First-principles data

Calculations on rhombohedral AuNi (space group R-3m) with DFT (PBEsol) yield a cell volume V (hexagonal axes) of 83.59 Å³ and a number of formula units Z of 3.

With DFT (r2SCAN), we obtain for trigonal magnesium orthotitanate (space group P-3m1) a unit cell volume of 158.5 Å³, a number of formula units Z of 2 and a volume per atom of 11.32 Å³.

With PET-OMat-S (machine-learned potential), we obtain for cubic SnPdNi2 (space group Fm-3m) a volume of the unit cell of 226.3 Å³ and a number of formula units Z of 4.

With DFT (r2SCAN), we obtain for NaPF6 (space group Cmc21) a conventional cell volume (32 atoms) of 393.3 Å³.

With r2SCAN+rVV10, we obtain for tetragonal BeRaBr4 (space group I41/a) a cell volume of 749.3 Å³ and a number of formula units Z of 4.

Calculations on monoclinic copper zinc silicon sulfide (space group Pc) with DFT (PBEsol) yield a volume of the unit cell (Z = 2) of 281.4 Å³.

Calculations on orthorhombic Mo2CSi (space group Imm2) with DFT (r2SCAN) yield a cell volume V of 95.69 Å³ and a number of formula units Z of 2.

Calculations on triclinic Ta3Ir4HfSr8O24 (space group P-1) with DFT (r2SCAN) yield a unit cell volume (Z = 1) of 508.0 Å³.

Calculations on cubic GaMnPdHf (space group F-43m) with DFT (r2SCAN) yield a conventional cell volume of 239.1 Å³ and a number of atoms in the cell of 16.

With r2SCAN+rVV10, we obtain for K2Sn3Br8 (space group C2/m) a cell volume of 964.6 Å³ and a number of atoms in the cell of 26.

With r2SCAN+rVV10, we obtain for HgPu(SO4)2 (space group C2/m) a cell volume V (24 atoms) of 404.9 Å³ and a volume per atom of 16.87 Å³.

With DFT (r2SCAN), we obtain for pyrochlore Pt2Nd2O7 a conventional cell volume (Z = 8) of 1133 Å³.

With HISS+SOC, we obtain for CdGa4Bi4Te (space group R3m) a volume of the unit cell (hexagonal axes) of 968.0 Å³, a number of atoms in the cell of 30 and a volume per atom of 32.27 Å³.

Calculations on Sr2PbSnO (space group P4/mmm) with DFT (r2SCAN) yield a cell volume of 131.8 Å³ and a number of atoms in the cell of 5.

With SCAN, we obtain for antifluorite magnesium stannide a cell volume V of 309.0 Å³ and a number of atoms in the cell of 12.

Calculations on iridium with DFT (r2SCAN) yield a volume of the conventional unit cell (4 atoms) of 57.15 Å³.

With DFT (r2SCAN), we obtain for Hf3CS3 (space group P21/m) a unit-cell volume (Z = 2) of 247.4 Å³.

With PET-OMat-S (machine-learned potential), we obtain for orthorhombic NbMn2TiO8 (space group Cmmm) (remark: not the ground state) a unit cell volume of 264.3 Å³ and a number of atoms in the cell of 24.

Calculations on orthorhombic ordered Ge0.5Si0.5O2 (space group C2221) with MACE-MPA-0 (machine-learned potential) yield a cell volume V (24 atoms) of 376.2 Å³.

Calculations on MgHg2Be2Se5 (space group I-4m2) with DFT (PBEsol) yield a volume of the conventional unit cell (20 atoms) of 461.9 Å³ and a volume per atom of 23.10 Å³.

With DFT (PBE), we obtain for orthorhombic Sn2AgCo (space group Pmn21) a unit-cell volume (8 atoms) of 160.5 Å³ and a volume per atom of 20.07 Å³.

With SevenNet-0+D3(BJ) (machine-learned potential), we obtain for orthorhombic ordered Sn0.5Ge0.5O2 (space group Pmn21) a unit cell volume (12 atoms) of 131.6 Å³.

Calculations on orthorhombic PtCoRuV (space group Pmmm) with HISS yield a unit cell volume of 50.19 Å³ and a number of atoms in the cell of 4.

With DFT (r2SCAN), we obtain for orthorhombic Al16CuPd6Sc6 (space group Immm) a conventional cell volume of 949.5 Å³ and a number of atoms in the cell of 58.